Calculated properties

PET-OMat-S (machine-learned potential) predicts that ZrTiSi3 (space group #65) has a lowest q = 0 optical phonon frequency ν_opt (minus sign if imaginary) of 84.96 cm-1. HISS predicts that Pt6AuMn (space group Fm-3m) (remark: not the ground state; doubtful) has a lowest q = 0 optical phonon frequency ν_opt (minus sign if imaginary) of 85.36 cm-1. PBEsol gives Ni2Ge2STe3 (space group #160) a lowest q = 0 optical phonon frequency ν_opt (minus sign if imaginary) of 18.74 cm-1. r2SCAN gives Cs2AcLaSeS3 (space group #6) a lowest q = 0 optical phonon frequency ν_opt (minus sign if imaginary) of 43.53 cm-1, an average ε∞ of 4.350 and an orientationally averaged refractive index in the long-wavelength limit of 2.086. SevenNet-0 (machine-learned potential) predicts that Sn3Ge4Si3 (space group #44) has a lowest q = 0 optical phonon frequency ν_opt (minus sign if imaginary) of 36.13 cm-1. PBEsol gives PdRh2Zn (space group #119) a lowest q = 0 optical phonon frequency ν_opt (minus sign if imaginary) of 147.1 cm-1, a phonon resistivity ρph perpendicular to c at T = 300 K of 24.21 μΩ·cm, a phonon-limited resistivity along the c axis at 300 K of 65.03 μΩ·cm, an electron-phonon coupling constant λ of 0.334 and an electronic MFP λe (T = 300 K) of 5.482 nm. PBEsol gives Be2Zn3Se5 (space group R3m) a lowest q = 0 optical phonon frequency ν_opt (minus sign if imaginary) of 41.03 cm-1, an isotropic average of the lattice thermal conductivity tensor at 300 K of 14.88 W/mK, an in-plane (⊥ c) lattice thermal conductivity at 300 K of 16.87 W/mK and an isotropic average of the lattice thermal conductivity tensor at 300 K in the absence of isotopic disorder of 15.87 W/mK. SevenNet-l3i5 (machine-learned potential) gives SnSi3 (space group #156) a lowest q = 0 optical phonon frequency ν_opt (minus sign if imaginary) of 39.29 cm-1.